Simulation summary

Task: estimate the r2SCAN result for Cd<sub>4</sub>GeO<sub>8</sub>Si (F-43m).
Answer: formation energy -1.72 eV per atom